DFT results

Task: estimate the DFT-r2SCAN result for Nb2MoVO8 in Cmm2, no. 35 (remark: not the ground state; doubtful).
Answer: volume of the unit cell 268.2 Å³, number of atoms in the cell 24 and volume per atom 11.17 Å³

Task: estimate the DFT (LDA) result for Cu2Sn3 in P63/mmc.
Answer: unit cell volume 197.7 Å³ and number of atoms in the cell 10

Task: estimate the PET-OMAD-S (machine-learned potential) result for CaIrRuGe2 in I-4m2, no. 119.
Answer: unit-cell volume 176.8 Å³ and number of atoms in the cell 10

Task: estimate the PET-OMAD-S (machine-learned potential) result for Nb2RuAl3 in R-3m, no. 166.
Answer: unit cell volume (hexagonal axes, 18 atoms) 274.5 Å³

Q: What does DFT-PBEsol give for NaICl6 in R-3, no. 148?
A: The unit cell volume (hexagonal axes, Z = 3) is 659.1 Å³.

Q: What does DFT (LDA) give for chalcopyrite copper indium disulfide in I-42d, no. 122?
A: The unit cell volume (Z = 4) is 321.7 Å³.

Task: estimate the DFT-r2SCAN result for BaPb14Ti16SnO48 in P4mm, no. 99.
Answer: cell volume V (Z = 1) 1063 Å³ and volume per atom 13.29 Å³

Q: What does DFT-r2SCAN give for Fe2IrAg4Au5 in P4/mmm?
A: The cell volume V (12 atoms) is 195.7 Å³.

Task: estimate the DFT-r2SCAN result for Hf2CrRh in P4/mmm.
Answer: unit-cell volume (Z = 1) 67.64 Å³ and volume per atom 16.91 Å³

Q: What does DFT-r2SCAN give for PuIn3 in Pm-3m?
A: The unit cell volume is 99.20 Å³, the number of formula units Z is 1 and the volume per atom is 24.80 Å³.

Q: What does DFT-r2SCAN give for Sc2Zr4N3S3 in C2/c?
A: The cell volume V (48 atoms) is 707.5 Å³.

Task: estimate the PET-OMATPES (a learned potential that was trained on r²SCAN), at its own relaxed structure and not DFT's result for tongbaite (trichromium dicarbide).
Answer: unit cell volume 172.8 Å³, number of atoms in the cell 20 and volume per atom 8.640 Å³

Task: estimate the r²SCAN+U+rVV10 result for Tl3CuMn2Cl8 in P-3m1, no. 164.
Answer: conventional cell volume (14 atoms) 375.8 Å³ and volume per atom 26.84 Å³

Task: estimate the DFT-r2SCAN result for KZn2Ga in F-43m, no. 216.
Answer: unit cell volume (16 atoms) 338.3 Å³

Q: What does DFT-PBEsol give for Ti2RuNiBi2 in I-42d, no. 122?
A: The unit cell volume is 455.2 Å³, the number of formula units Z is 4 and the volume per atom is 18.97 Å³.

Q: What does r²SCAN+D4 give for U4V2O13(SeO4)4 in P-1, no. 2?
A: The unit cell volume (Z = 2) is 1196 Å³ and the volume per atom is 15.33 Å³.

Q: What does DFT-r2SCAN give for ZrNbAs in P4/nmm, no. 129?
A: The volume of the unit cell is 110.3 Å³ and the number of atoms in the cell is 6.

Q: What does vdW-DF3-opt2 give for Pd3Sb2S6 in P-3m1, no. 164?
A: The unit cell volume (11 atoms) is 226.8 Å³.

Task: estimate the DFT-r2SCAN result for CoPdN3 in R3c, no. 161.
Answer: cell volume V (hexagonal axes, Z = 6) 287.5 Å³ and volume per atom 9.583 Å³

Q: What does rVV10 give for C15 ScCo2?
A: The conventional cell volume (24 atoms) is 329.8 Å³.

Q: What does DFT-r2SCAN give for Pt3NiAl4 in R3, no. 146?
A: The unit cell volume (hexagonal axes, 24 atoms) is 335.3 Å³.

Task: estimate the DFT-r2SCAN result for FePt5Bi in P4/mmm, no. 123.
Answer: unit-cell volume (Z = 1) 121.8 Å³

Q: What does r²SCANh give for CsBrF2 in C2/m, no. 12?
A: The volume of the conventional unit cell is 248.0 Å³, the number of atoms in the cell is 8 and the volume per atom is 30.99 Å³.

Q: What does MS-PBEl give for RuAl5 in P2/m?
A: The volume of the unit cell is 91.06 Å³ and the number of formula units Z is 1.

Task: estimate the DFT (LDA) result for BAl3Sb4 in Pmm2.
Answer: unit cell volume 198.4 Å³ and number of atoms in the cell 8

Task: estimate the BLYP result for KRuSe2 in R3m.
Answer: cell volume (hexagonal axes, 12 atoms) 299.1 Å³

Task: estimate the DFT-HSE06 result for Cd4SnSe5 in Imm2.
Answer: volume of the unit cell (Z = 2) 613.7 Å³ and volume per atom 30.68 Å³

Q: What does rVV10 give for Sb2AsS2 in C2/m?
A: The cell volume (Z = 4) is 513.7 Å³ and the volume per atom is 25.68 Å³.

Task: estimate the vdW-DF2 result for SnSiO4 in C222_1, no. 20.
Answer: unit cell volume 384.5 Å³ and number of formula units Z 4

Q: What does DFT-PBEsol give for InGa4Al3As8 in R3m?
A: The cell volume (hexagonal axes) is 1123 Å³, the number of formula units Z is 3 and the volume per atom is 23.39 Å³.

Task: estimate the DFT-HSE06 result for TlBiO2 in P4mm, no. 99.
Answer: cell volume V (Z = 1) 83.52 Å³

Task: estimate the AM05 result for SrCaAu2Sb2 in Cm, no. 8.
Answer: unit cell volume 321.6 Å³ and number of atoms in the cell 12